Within r²SCAN, Y$_4$BSe$_2$S (No. 119) is found to have a B-site V$_{zz}$ of -0.57 ×10²¹ V/m², an EFG asymmetry parameter η at the B site of 0.00, a B NQCC (absolute value) of 0.555 MHz, a highest ν$_{NQR}$(B) of 0.278 MHz, a S-site V$_{zz}$ of -1.45 ×10²¹ V/m² and an EFG asymmetry parameter η at the S site of 0.00.
Within r2SCAN+rVV10, C$_{11}$H$_{15}$N$_3$O$_4$S (No. 2) is found to have a hole eff. mass (7° from [110]) of 3.0 m_0, a hole eff. mass (18° from [101]) of 9.3 m_0 and a hole eff. mass (20° from [1$\bar{1}$$\bar{1}$]) of 30 m_0.
YRuAl11 (C2/m) was studied in r²SCAN, where its volume-specific absorption cross-section σ$_{abs}$/V of a small sphere in H₂O (400–700 nm) equals 9.6 μm²/μm³ and its volume-specific absorption cross-section σ$_{abs}$/V of a small sphere in H₂O (700–1350 nm) equals 2.7 μm²/μm³.
F incorporated on the O sublattice in K$_2$UO$_4$ (potassium uranium oxide) (No. 139) (atomic position 4e: 0, 0, 0.15) was studied in r2SCAN with HSE06 band edges, where its 0–0 transition energy for hole capture starting from charge state 0 equals 2.36 eV, its average vibrational quantum for hole capture by a center of charge 0 equals 85 meV and its vertical emission energy for radiative hole capture by the 0 state equals 1.41 eV.
MnAlF$_5$ (manganese aluminum fluoride) (No. 71) (+2.4% biaxial strain parallel to (100), zero out-of-plane strain) was studied in CHGNet 0.3.0 (machine-learned potential), where its total energy per atom referenced to zero strain equals 8.784 meV atom⁻¹ and its average in-plane stress (σ$_{xx}$ + σ$_{yy}$)/2 (tensile > 0) equals 4.486 GPa.
Y$_6$Sb$_3$As$_2$Te (No. 12) was studied in r2SCAN+rVV10, where its real relative permittivity (n² − k²) at 633 nm equals 9.7 and its absorptive part ε$_2$ of the complex permittivity for 633 nm light equals 10.
RbHIF7 (P-1) was studied in r²SCAN, where its average Bader volume of Rb equals 25.8 Å³, its average Bader volume of H equals 0.9 Å³, its average Bader volume of I equals 12.2 Å³ and its average Bader volume of F equals 15.8 Å³.
the Fe-Co compound FeCo$_2$ (No. 63) was studied in r²SCAN, where its real relative permittivity (n² − k²) at 633 nm equals -2.2 and its absorptive part ε$_2$ of the complex permittivity for 633 nm light equals 16.
TaMn2 (P63/mmc) was studied in r²SCAN, where its d(log moment)/d(log volume) equals 2.13 and its modulus of hydrostatic compression equals 118 GPa.
PtSe$_2$ (platinum selenide) (No. 166) was studied in r2SCAN + spin-orbit coupling (remark: The undoped crystal's own electrons and holes change the coefficient by 10 μV/K or more up to 10¹⁹ per cm³ at 300 K, up to 10²⁰ at 600 K and up to 10²⁰ at 900 K, and the second set's often at heavier doping and lower temperature too. Those values, of which some even have their sign reversed, hang on the gap, and on giving electrons and holes the same relaxation time. r2SCAN usually makes a gap too narrow. HSE06 gives these bands a gap of 0.46 eV), where its a-axis Seebeck coefficient α$_a$ (undoped, T = 300 K) equals -339 uV/K, its a-axis Seebeck coefficient α$_a$ (undoped, T = 600 K) equals -183 uV/K, its a-axis Seebeck coefficient α$_a$ (undoped, T = 900 K) equals -134 uV/K, its c-axis Seebeck coefficient α$_c$ (undoped, T = 300 K) equals -84 uV/K, its c-axis Seebeck coefficient α$_c$ (undoped, T = 600 K) equals -108 uV/K and its c-axis Seebeck coefficient α$_c$ (undoped, T = 900 K) equals -124 uV/K.
Within DD-RSH-CAM, Ca incorporated on the Si sublattice in alpha-Si$_3$N$_4$ (6c position, (x, y, z) = (0.08, 0.51, 0)) (remark: further charges may be stable) is found to have a full width at half maximum of the emission band at 300 K for electron capture at charge -1 of 0.74 eV.
ordered AuTe0.5S0.5 (Cm) was studied in r2SCAN + spin-orbit coupling (remark: The undoped crystal's own electrons and holes change the coefficient by 10 μV/K or more up to 10²⁰ per cm³ at 300 K, up to 10²¹ at 600 K and up to 10²¹ at 900 K, and the second set's often at heavier doping and lower temperature too. Those values, of which some even have their sign reversed, hang on the overlap, and on giving electrons and holes the same relaxation time. r2SCAN can close a real gap. HSE06 gives these bands no gap), where its intrinsic carrier concentration n$_i$ at T = 300 K equals 1.4e+20 per cm³, its intrinsic carrier concentration n$_i$ at T = 600 K equals 1.8e+20 per cm³ and its intrinsic carrier concentration n$_i$ at T = 900 K equals 2.3e+20 per cm³.
alpha-Li$_3$BO$_3$ was studied in r²SCAN, where its average vibrational frequency of the lithium atoms equals 433 cm-1, its average vibrational frequency of the boron atoms equals 900 cm-1 and its average vibrational frequency of the oxygen atoms equals 482 cm-1.
Within r2SCAN+U+rVV10, K$_3$Fe$_2$Cl$_9$ (potassium iron chloride) (No. 164) is found to have an average QTAIM charge of K of 0.89 e, an average QTAIM charge of Fe of 1.65 e and an average QTAIM charge of Cl of -0.66 e.
Within r2SCAN+U, SrMn2V2O8 (I41cd) is found to have a pressure derivative of the band gap of -50.3 meV/GPa, a calculated band gap volume deformation potential of 4.12 eV, a calculated hydrostatic deformation potential of the lowest direct gap (dE/d ln V) of 4.02 eV, a d(log moment)/d(log volume) of 0.12 and a modulus of hydrostatic compression of 81.9 GPa.
the Ti-Pt-Ni-Cd compound TiPtNiCd (No. 119) was studied in PBEsol, where its unit-cell edge length a equals 3.975 angstrom, its length of lattice vector c equals 7.455 angstrom, its volumetric mass density equals 11.68 g/cm3, its average distance from each atom to its closest neighbor equals 2.724 angstrom and its average distance between Ti and its 12 nearest neighbours equals 2.753 angstrom.
Tb$_2$Co(SO$_4$)$_2$(TeO$_3$)$_2$ (No. 2) (at a temperature of 300 K) was studied in r2SCAN+U, where its wavenumber below which modes carry 50% of the heat in a polycrystal with 100 nm grains equals 48 cm-1.
NaSiAsTe (Pca21) was studied in r²SCAN, where its K$_0$ equals 27 GPa.
BaZrTe3 (Pnma) was studied in r2SCAN+rVV10, where its K/μ equals 1.80, its v$_l$ equals 3.32 km/s, its shear sound velocity equals 1.88 km/s, its v$_m$ equals 2.09 km/s, its T$_D$ equals 193 K and its glass limit of κ$_{lat}$ equals 0.38 W/m·K.
the Hf-Fe-Ru compound Hf$_3$FeRu$_4$ (No. 123) was studied in r²SCAN, where its on-site magnetic moment m_Fe equals 3.47 μB.
Within r²SCAN, BaPdAlSi2 (barium palladium aluminum silicide) (I-4m2, no. 119) is found to have a Ba-site V$_{zz}$ of 0.72 ×10²¹ V/m², an EFG asymmetry parameter η at the Ba site of 0.00, a Ba NQCC (absolute value) of 4.09 MHz, a highest ν$_{NQR}$(Ba) of 2.04 MHz, a Pd-site V$_{zz}$ of -2.83 ×10²¹ V/m² and an EFG asymmetry parameter η at the Pd site of 0.00.
Ti4FePt5 (P4/mmm) was studied in r²SCAN, where its average Bader volume of Ti equals 9.5 Å³, its average Bader volume of Fe equals 10.9 Å³ and its average Bader volume of Pt equals 21.0 Å³.
The Ag interstitial in non-crystalline Si$_2$N$_2$O was studied in HSE06 (remark: this method missed its lab check in oxides; a learned potential made the glass), where its σ of the vertical level E − E$_V$ over sites, q = 0 → +1 equals 0.74 eV, its σ of the vertical level E − E$_V$ over sites, q = 0 → -1 equals 0.72 eV and its σ of the vertical level E − E$_V$ over sites, q = -1 → 0 equals 0.85 eV.
NiN$_2$Se$_2$ (No. 12) was studied in r2SCAN + spin-orbit coupling (remark: The undoped crystal's own electrons and holes change the coefficient by 10 μV/K or more up to 10²⁰ per cm³ at 300 K, up to 10²⁰ at 600 K and up to 10²⁰ at 900 K, and the second set's often at heavier doping and lower temperature too. Those values, of which some even have their sign reversed, hang on the gap, and on giving electrons and holes the same relaxation time. r2SCAN usually makes a gap too narrow. HSE06 gives these bands a gap of 0.30 eV), where its intrinsic S at 300 K equals -49 uV/K, its intrinsic S at 600 K equals -75 uV/K and its intrinsic S at 900 K equals -82 uV/K.
V2IrC (P63/mmc) was studied in r²SCAN, where its elastic stiffness C11 equals 507 GPa, its elastic stiffness C12 equals 176 GPa, its elastic stiffness C13 equals 175 GPa, its elastic stiffness C33 equals 576 GPa and its elastic stiffness C44 equals 142 GPa.
Ba$_2$CaSb$_2$ (barium calcium antimonide) (No. 72) was studied in r2SCAN+rVV10, where its calculated smallest same-k valence-to-conduction gap with SOC equals 0.84 eV.
Within HSE06+D3, TiClI$_3$ (No. 186) (P = 3 GPa) is found to have a cell volume per atom of 34.1 Å³/atom.
the Y-Zn-Al-Ga compound Y$_2$Zn$_4$Al$_3$Ga (No. 21) was studied in MACE-MPA-0 (machine-learned potential), where its cell volume per atom equals 18.6 Å³/atom.
Within r²SCAN, the (1 0 0) face of Sr-Mg-Pt compound SrMgPt (No. 62) (Sr-terminated, with Mg beneath) is found to have an E$_{vac}$ − E$_F$ of 2.51 eV.
Ba$_3$CaCo$_2$O$_8$ (barium calcium cobalt oxide) (No. 164) was studied in PBEsol (remark: not the ground state), where its net spin moment equals 0.71 Bohr magnetons per atom.
The (111) surface of wolframite-type ScNbO4 (P2/c) was studied in r²SCAN, where its specific surface energy equals 1.27 J m⁻².
Y2TeS (R-3m) was studied in HSE06, where its calculated VBM–CBM gap equals 0.00 eV.